Simulation summary

MgPbRb2F6 (space group Fm-3m); HSE06; calculated min. direct gap: 6.74 eV; calculated band gap in the presence of spin-orbit coupling: 5.83 eV; calculated spin-orbit-corrected direct band-gap energy: 6.11 eV